Calculated properties

compound, symmetry, method, remark, magnetic moment [μB per formula unit]
Cu2CoAl intermetallic, "P-3m1, trigonal", DFT (PBE), -, 0.00
MnFeB2, P21/m, LAK, -, 4.38
manganese tungsten nitride MnWN2, "R3m, rhombohedral", DFT (r2SCAN), -, 0.00
actinium protactinium oxide AcPaO4, "R-3m, rhombohedral", r2SCANh, -, 0.00
chromium thorium vanadium sulfide CrTh2VS6, "P2_1/c, monoclinic", DFT (r2SCAN), -, 0.00
AuHg intermetallic, "Pm-3m, cubic", DFT (r2SCAN), -, 0.00
sodium lanthanum ruthenium oxide NaLaRu2O6, "Imm2, orthorhombic", TPSS, another spin order may be lower, 3.96
wolframite-type nickel molybdate, -, HLE17, other calculations of this phase find no net moment, 2.00